With BEEF-vdW, we obtain for cubic AlHfIrMg in F4̄3m an extinction coefficient k at 193 nm of 2.657.